Calculated properties

With r2SCAN, we obtain for CoNi$_3$Au$_2$Sn$_8$ (space group Pm) a ⟨d⟩ from the Ni site to its 8 NNs of 2.654 Å.
Calculations on La2TeO6 (space group P212121) (at 600 K) with r2SCAN yield a κ$_{ph}$ of 1.7 W/m·K, a lattice thermal conductivity κ$_l$ in the absence of isotopic disorder of 1.7 W/m·K, a lattice thermal conductivity at a grain size of 100 nm of 1.4 W/m·K, a phonon thermal diffusivity of 0.67 mm²/s, an isochoric heat capacity Cv of 2.55 MJ/(m³ K) and a heat-capacity-weighted anharmonic phonon linewidth as a percentage of frequency of 3.9.
With HSE06, we obtain for C on O's site next to Mo on In's site in bixbyite In2O3 (space group Ia-3) (remark: a level of C_O–Mo_In may be missing) an E(+1/+3) - E$_{VBM}$ of 1.91 eV and an E$_{CBM}$ - E(+1/+3) of 0.70 eV.
Calculations on C2/c SrSiO$_3$(11$\bar{1}$) with a Pm$\bar{3}$m MgPd(110) overlayer with r2SCAN+rVV10 with HSE06 band edges (remark: this method failed a lab check: a barrier's change between two metals on one substrate) yield an n-SBH of 1.58 eV and a p-SBH of 4.87 eV.
With r2SCAN, we obtain for Nb$_{12}$RuSn$_3$ (space group Pmmm) an interband part of Im ε(ω) at a photon energy of 3 eV of 18 and an interband part of Im ε(ω) at a photon energy of 5 eV of 10.
With r2SCAN, we obtain for Zr$_2$MoNi (space group P4/mmm) a spectral width of the hyperbolic regime of 0.00 eV and an average interband dielectric loss factor ε″ over the 800–2500 nm band of 50.
Calculations on La$_3$Pd$_4$Ag$_2$ (space group C2/m) with r2SCAN yield an average interband dielectric loss factor ε″ over the 800–2500 nm band of 31.
With r2SCAN+rVV10, we obtain for KSb$_2$ (space group C2/m) (at T = 300 K) a phonon frequency at which cumulative κ$_{lat}$ reaches 50% of the total of 33 1/cm and a phonon frequency at which cumulative κ$_{lat}$ reaches 90% of the total of 89 1/cm.
Calculations on Ti3AlC4 (space group Pm-3m) with r2SCAN yield a pressure dependence ∂ν$_i$/∂P of the highest-frequency vibration of 3.3 cm-1/GPa, a −∂ln ν/∂ln V for the topmost phonon mode of 1.33, a lowest mode Grüneisen parameter γ$_i$, excluding modes below 50 cm-1 of 1.2 and a K of 245 GPa.
Calculations on Ca$_2$CuF$_8$ (space group C2/m) (biaxial ε$_∥$ = +3%, (010) plane) with AM05 yield a maximum site-projected spin moment of 0.028 μB.
Calculations on the W/ZnSe(110) interface with r2SCAN yield an interfacial energy γ of 2.21 J/m^2.
With r2SCAN, we obtain for Sc$_6$S$_5$ (space group C2/m) a superconducting gap parameter Δ of 0.022 meV, a London length λ$_L$ of 94 nm, a coherence length of 2000 nm, a phonon-enhanced Sommerfeld coefficient of 17 mJ/(K² mol of formula units), a sum of the spin-up and spin-down DOS at the Fermi energy of 0.47 per eV per atom and a plasma frequency of 2.4 eV.